First-principles data

MgAg2La [No. 225] by PET-OMat-S (machine-learned potential) -> unit cell volume (16 atoms) 382.6 Å³
InGeSe [No. 166] by r2SCAN+rVV10 -> unit-cell volume (hexagonal axes, Z = 6) 490.9 Å³
alpha′-CoFe by TPSS -> volume of the unit cell 22.36 Å³, number of atoms in the cell 2, volume per atom 11.18 Å³
ThUOs6B2 [Fm-3m] by DFT (r2SCAN) -> volume of the conventional unit cell (40 atoms) 603.6 Å³
Nb3TiO8 [No. 21] by WC -> unit cell volume 277.8 Å³, number of atoms in the cell 24
Mg2Rh5SnB2 [No. 127] by DFT (r2SCAN) -> conventional cell volume (20 atoms) 269.0 Å³
La2NiO2 [No. 139] by DFT (r2SCAN) (remark: doubtful: the cell's symmetry or starting geometry may have kept it from a lower structure) -> unit cell volume (Z = 2) 169.9 Å³
TiVNi8 [No. 47] by DFT (r2SCAN) -> unit cell volume 111.2 Å³, number of formula units Z 1, volume per atom 11.12 Å³
CdTe [No. 160] by PET-OMat-S (machine-learned potential) -> cell volume (hexagonal axes) 1091 Å³, number of formula units Z 15
Y2ZnS [No. 63] by DFT (r2SCAN) -> unit cell volume (16 atoms) 357.8 Å³
Sc4Al3Cu [No. 229] by MACE-MPA-0 (machine-learned potential) -> cell volume (16 atoms) 302.7 Å³
Ni3CuIn2 [No. 187] by DFT-PBEsol -> unit cell volume (6 atoms) 82.35 Å³
In4Hf2SnO12 [P1] by DFT (r2SCAN) -> unit-cell volume (Z = 1) 232.9 Å³, volume per atom 12.26 Å³
ZrTiTe4 [P-3m1] by r2SCAN+rVV10 -> unit cell volume (6 atoms) 173.9 Å³
CrVO3 [No. 161] by DFT-PBE -> cell volume (hexagonal axes) 293.6 Å³, number of formula units Z 6
Mo3SSe5 [No. 156] by rVV10 -> cell volume (9 atoms) 186.4 Å³
half-Heusler ThPtSn by DFT (r2SCAN) -> unit cell volume (12 atoms) 314.0 Å³
α-SnO by DFT (LDA) -> cell volume V 66.62 Å³, number of atoms in the cell 4, volume per atom 16.66 Å³
Hg3SbS4 [P-43m] by PET-OMAD-S (machine-learned potential) -> conventional cell volume 218.1 Å³, number of atoms in the cell 8, volume per atom 27.26 Å³
ZrHfSi4 [No. 22] by PET-OMat-S (machine-learned potential) -> cell volume V 396.4 Å³, number of formula units Z 4, volume per atom 16.52 Å³
In2Al4N3Sb3 [No. 156] by rVV10+SOC -> cell volume V 236.2 Å³, number of atoms in the cell 12
hcp Ag [P63/mmc] by optB88-vdW -> unit cell volume 35.31 Å³, number of atoms in the cell 2
Bi12TiO20 [No. 197] by DFT (r2SCAN) -> unit cell volume (Z = 2) 1067 Å³
Pt3Ni3Cd2 [Pmmm] by MACE-MPA-0 (machine-learned potential) -> cell volume V (Z = 1) 119.3 Å³